{"formula": "ClGaS2Zn", "sg": "P-3m1", "xc": "r2SCAN+rVV10", "unit cell volume [Å³]": 221.8, "number of formula units Z": 2}
{"formula": "Cu2Se2SiTe2Zn", "sg": "Fmm2", "xc": "DFT (r2SCAN)", "volume of the unit cell (Z = 4) [Å³]": 761.6, "volume per atom [Å³]": 23.80}
{"formula": "MnTaNb2S6", "sg": "P-3m1", "xc": "r2SCAN+rVV10", "unit cell volume (10 atoms) [Å³]": 191.3}
{"formula": "K2LaO6Ru", "sg": "Fm-3m", "xc": "DFT (LDA)", "unit cell volume [Å³]": 586.7, "number of atoms in the cell": 40}
{"formula": "rutile (O2Ti)", "xc": "hybrid DFT (HSE06)", "unit cell volume (6 atoms) [Å³]": 61.80, "volume per atom [Å³]": 10.30}
{"formula": "O6Sc2SrZr", "sg": "P4/mmm", "xc": "SevenNet-0 (machine-learned potential)", "volume of the conventional unit cell [Å³]": 129.4, "number of formula units Z": 1}
{"formula": "Pb2TiRuO6", "sg": "P4/mmm", "xc": "DFT (PBEsol)", "remark": "doubtful", "conventional cell volume [Å³]": 120.4, "number of atoms in the cell": 10}
{"formula": "As3HgMgPSi2", "sg": "P1", "xc": "PET-OMAD-S+D3(BJ) (machine-learned potential)", "conventional cell volume [Å³]": 176.6, "number of formula units Z": 1}
{"formula": "B3Fe2H2O8", "sg": "Cm", "xc": "r2SCAN+U", "unit cell volume [Å³]": 452.4, "number of formula units Z": 4}
{"formula": "NbP", "sg": "P-6m2", "xc": "DFT (PBE)", "conventional cell volume [Å³]": 32.03, "number of formula units Z": 1}
{"formula": "BaHgAsF", "sg": "P4/nmm", "xc": "DFT (PBEsol)", "unit cell volume (Z = 2) [Å³]": 182.0}
{"formula": "O6TeW", "sg": "Cmmm", "xc": "DFT (PBEsol)", "unit-cell volume [Å³]": 701.4, "number of atoms in the cell": 48}
{"formula": "LaNi2P2", "sg": "P4/nmm", "xc": "DFT (r2SCAN)", "cell volume V [Å³]": 154.2, "number of atoms in the cell": 10}
{"formula": "rutile O2Os", "xc": "DFT (PBE)", "cell volume (Z = 2) [Å³]": 65.34}
{"formula": "AgAsS2", "sg": "P21/c", "xc": "DFT (PBE)", "conventional cell volume (16 atoms) [Å³]": 368.0}
{"formula": "AlAs3Ga4P2", "sg": "I-4m2", "xc": "PET-OMat-S (machine-learned potential)", "unit cell volume [Å³]": 450.8, "number of atoms in the cell": 20}
{"formula": "HgK3O", "sg": "P21/m", "xc": "r2SCAN+rVV10", "cell volume V [Å³]": 281.4, "number of atoms in the cell": 10}
{"formula": "Ti2NiB2", "sg": "Cmmm", "xc": "DFT (r2SCAN)", "conventional cell volume [Å³]": 104.6, "number of formula units Z": 2, "volume per atom [Å³]": 10.46}
{"formula": "MnO5Se2", "sg": "C2/c", "xc": "r2SCAN+U", "volume of the unit cell (32 atoms) [Å³]": 456.0, "volume per atom [Å³]": 14.25}
{"formula": "SrCaSn", "sg": "Pnma", "xc": "DFT (r2SCAN)", "unit cell volume (12 atoms) [Å³]": 420.0}
{"formula": "CuGa2Pt", "sg": "I-4m2", "xc": "hybrid DFT (HSE06)", "unit cell volume (8 atoms) [Å³]": 113.3}
{"formula": "BaMnAsBi", "sg": "I4/mmm", "xc": "PET-OMat-S (machine-learned potential)", "unit-cell volume [Å³]": 473.1, "number of atoms in the cell": 16}
{"formula": "C5Si4Ta", "sg": "P3m1", "xc": "MACE-MPA-0 (machine-learned potential)", "volume of the conventional unit cell (Z = 1) [Å³]": 113.3}
{"formula": "Rh2SnTi", "sg": "I4/mmm", "xc": "SCAN", "volume of the unit cell [Å³]": 122.8, "number of atoms in the cell": 8}